DFT-r2SCAN run on orthorhombic Ag2SnSiS4 (Pmn21, No. 31) finished: strongest infrared line = 504 cm-1, strongest infrared line's intensity = 1282 km/mol, total infrared intensity = 3755 km/mol, highest polar longitudinal frequency = 547 cm-1
r2SCAN+rVV10 shifted to the HSE06 gap run on C10H16O4 (P-1) finished: onset of direct absorption at 1 per μm = 7.47 eV, calculated onset above band gap = 0.38 eV, onset of direct absorption at 10 per μm = 8.18 eV, direct absorption at 589 nm = 0.00 per μm, efficiency of an ideal solar cell 0.5 μm thick by direct absorption = 0.0 %
DFT-HSE06 run on monoclinic Ag2Ti4O9 (C2/m, No. 12) finished: calculated least direct gap = 3.19 eV, calculated band gap with spin-orbit coupling = 3.15 eV
DFT-r2SCAN run on orthorhombic Ta4Mn3Ru (Pmmm, No. 47) finished: elastic constant (C11) = 491 GPa, elastic constant (C12) = 148 GPa, elastic constant (C13) = 144 GPa, elastic constant (C22) = 424 GPa, elastic constant (C23) = 211 GPa, elastic constant (C33) = 421 GPa
r2SCAN+rVV10 with HSE06 band edges run on nickel(111)/hafnium oxide (111) (baddeleyite structure) stack finished: electron barrier = 2.00 eV [experimental value: Ni on HfO2: Schottky barrier for electrons = 3.4 eV (ALD film on (100) Si, internal photoemission)]
DFT-r2SCAN run on tetragonal Mn2FeNi (P4mm, No. 99) finished: unscreened plasma energy of free electrons = 3.07 eV, least unscreened plasma energy over polarisations = 1.37 eV, lowest plasmon = 12.54 eV, plasmonic quality −ε1/ε2 at 633 nm = 0.36, sunlight absorbed by an opaque piece = 37 %, daylight through a 10 nm film = 22 %
DFT-r2SCAN run on hexagonal AgSn (P63/mmc, No. 194) finished: states at the Fermi level = 0.36 per eV per atom
DFT-HSE06 run on orthorhombic Rb2MgTlSb2 (Ibam, No. 72) finished: calculated band gap with spin-orbit coupling = 0.00 eV
SevenNet-l3i5+D3(BJ) (machine-learned potential) run on rhombohedral Cd5SSe4 (R3m, No. 160) finished: lowest optical phonon at the zone centre (negative if imaginary) = 22.37 cm⁻¹
DFT-HSE06 run on cubic Sc2O3 (Ia-3, No. 206), magnesium replacing scandium neighboring a vacant oxygen site (MgSc–VO) finished: transition level above valence band (+1/0) = 3.92 eV, transition level below conduction band (+1/0) = 1.78 eV, transition level above valence band (0/-1) = 4.65 eV, transition level below conduction band (0/-1) = 1.04 eV
DFT-r2SCAN run on rhombohedral YZnAsS (R-3m, No. 166) finished: shear modulus = 25.2 GPa, Young's modulus = 67.4 GPa, Poisson ratio = 0.34, density = 4.93 g/cm³, hydrostatic bulk modulus = 68.5 GPa, universal anisotropy index = 0.78
PET-OMat-S (machine-learned potential) run on NaBeN (Cmce) finished: bulk modulus = 71 GPa
DFT-HSE06 run on antifluorite K2ReCl6 finished: calculated band gap = 2.72 eV
DFT-r2SCAN run on rhombohedral Tl6WO12 (R-3, No. 148) finished: shear modulus = 41 GPa, Young's modulus = 113 GPa
r2SCAN+rVV10 shifted to the HSE06 gap run on orthorhombic YMnInSe3 (Cmcm, No. 63) finished: refractive index at long wavelengths = 2.81, electronic permittivity = 7.92, refractive index at 589 nm = 3.28, birefringence at long wavelengths = 0.062, birefringence at 589 nm = 0.060, onset of direct absorption at 1 per μm = 2.18 eV
DFT-r2SCAN run on monoclinic HfO2 (C2/m, No. 12), (001) slab finished: surface ionization energy = 6.76 eV